[DFT (r2SCAN)] Mo1 P1 V1 in Pnma, No. 62: absolute value of eQV_zz/h at the molybdenum nucleus = 2.15 MHz, position of the highest-frequency peak in the molybdenum NQR spectrum = 0.644 MHz, principal component of the electric field gradient at the phosphorus site = 3.55 ×10²¹ V/m², EFG asymmetry parameter η at the P site = 0.26
[r²SCAN shifted to the HSE06 gap] Fe1 K2 Np3 O12 in C2/m, No. 12: calculated optical absorption onset relative to E_g = 0.00 eV, direct absorption edge (α = 10 μm⁻¹) = 4.08 eV, direct optical absorption coefficient α at λ = 589 nm = 0.00 per μm, ideal solar cell efficiency for a 0.5 μm thick absorber with direct absorption only = 2.6 %
[r²SCAN+rVV10] Bi1 Co1 La1 Sn2 in P4/mmm, No. 123: ħω_p (intraband, unscreened) = 3.92 eV, lowest plasmon energy = 13.73 eV, plasmonic FOM (−Re ε/Im ε) at 633 nm = 0.10, total solar absorptance of an opaque surface = 41 %, visible transmittance T_vis at a film thickness of 10 nm = 19 %, width of the hyperbolic region = 0.00 eV
[r²SCAN+rVV10 with HSE06 band edges] MgO(100) contacted by PaIr₃(100) (remark: this method failed a lab check: a barrier's change between two metals on one substrate): barrier height Φ_Bn = 2.84 eV, barrier height Φ_Bp = 3.85 eV